Q: What does vdW-DF give for NaCl-type MgSe?
A: The volume of the unit cell (8 atoms) is 176.7 Å³.